With r²SCAN+rVV10+SOC, we obtain for monoclinic TiSn$_3$S$_4$Te$_4$ (Cm) a calculated energy of the lowest unoccupied state relative to the highest occupied state of 0.000 eV.
Calculations on the 193Ir Mössbauer spectrum of CoIrSb2 (P-3m1) with DFT (r2SCAN) yield an isomeric shift of iridium referred to Ir metal of -0.20 mm/s.
With DFT (r2SCAN), we obtain for PtZn2Ga (C2/m) a D(E$_F$) of 0.23 per eV per atom.
With r²SCAN+rVV10, we obtain for amorphous 72.3HfO$_2$–20.5Y$_2$O$_3$–7.2SiO$_2$ (mol%) (remark: a learned potential made the glass) a material density of 7.76 g/cm3.